formula, space group, method, result
Mg2Mo3O8, P63mc, r2SCAN, unit-cell volume (26 atoms) 284.4 Å³
Al₂PAs, P4̄m2, GFN1-xTB (tight binding), conventional cell volume 85.79 Å³; number of formula units Z 1
scheelite-type cerium(IV) germanate, -, HSE06, cell volume (Z = 4) 284.9 Å³
PbCdSn₂S₄, P2/m, LDA, volume of the unit cell 180.6 Å³; number of formula units Z 1